GGA-PBEsol run on Sc1 Sn1 Y1 (space group P4/nmm, tetragonal) finished: unit cell volume = 153.3 Å³, number of atoms in the cell = 6, volume per atom = 25.55 Å³